First-principles data

At the MACE-MPA-0 (machine-learned potential) level, Al$_{4}$NiPtCu$_{2}$ (Imma) shows a transverse speed of sound in a polycrystal of 2.110 km/s and an elastic Debye temperature of 300.5 K.
According to r²SCAN, Mo$_{2}$V$_{2}$Si$_{7}$Ge (Cm) has a transverse speed of sound in a polycrystal of 5.198 km/s and an elastic Debye temperature of 721.4 K.
According to GGA-PBEsol, Ga$_{4}$LuY$_{3}$ (Cm) has a transverse speed of sound in a polycrystal of 2.653 km/s and an elastic Debye temperature of 309.3 K.
According to GGA-PBEsol, MgBa$_{3}$Se$_{4}$ (Pm-3m) has a transverse speed of sound in a polycrystal of 2.198 km/s and an elastic Debye temperature of 228.4 K.
At the GGA-PBEsol level, GePtS3Se (C2/m) shows a transverse speed of sound in a polycrystal of 2.393 km/s and an elastic Debye temperature of 289.5 K.